DFT results

With PET-OMAD-S (machine-learned potential), we obtain for Hf2Te3Se5 (Pm) a transverse speed of sound in a polycrystal of 2.036 km/s and an elastic Debye temperature of 224.2 K.